Calculated properties

According to DFT (PBEsol), tetragonal MnCu$_4$Cd$_5$ (space group P4/mmm) has a density ρ of 9.207 g/cc, a mean nearest-neighbour (NN) spacing of 2.725 Å, a unit-cell edge length a of 3.081 Å, a unit-cell edge length c of 16.56 Å and an avg. NN distance at the Cd site (12 neighbors) of 2.851 Å.

At the r2SCAN+rVV10 level, monoclinic KGeH (space group P2$_1$/m) shows a potassium phonon band centre of 112 cm⁻¹, a germanium phonon band centre of 134 cm⁻¹ and a hydrogen phonon band centre of 1049 cm⁻¹.

According to evGW0@PBEsol, tetragonal CsRbLi$_2$Se$_2$ (space group P4mm) has a calculated energy band gap of 3.9 eV.

At the r2SCAN+rVV10 level, tetragonal Ga$_2$SnBi$_2$ (space group P4/mbm) shows a reflectivity for light of wavelength 450 nm of 79 %, a reflectivity for light of wavelength 550 nm of 80 %, a reflectivity for light of wavelength 633 nm of 81 % and a reflectivity for light of wavelength 650 nm of 81 %.

At the DFT (PBEsol) level, tetragonal ordered Mg$_{0.2}$Cd$_{0.8}$O (space group I$\bar{4}$) (remark: without LO-TO splitting) shows a highest Γ-point phonon frequency of 506 cm⁻¹.

According to DFT (r2SCAN), TiNiTeO6 (space group #102) has a maximum magnetic moment on an individual atom of 1.65 Bohr magnetons, a magnetic polarization J of 0.00 T and a min(E$_{non}$-FM) − E$_{FM}$ of -8 meV per magnetic atom.

At the DFT (r2SCAN) level, rock-salt BeO shows a net magnetization of 0.0 μ_B/atom.

According to DFT (r2SCAN), orthorhombic Cu$_4$AuGa (space group Pmmn) has a bulk elastic modulus of 152 GPa.